{"formula": "orthorhombic SrMg₂O₃ (strontium magnesium oxide)", "sg": "Immm", "xc": "HSE06", "computed band gap [eV]": 4.98}
{"formula": "Ba7Ge6", "sg": "Pnma", "xc": "HSE06", "computed band gap [eV]": 0.00}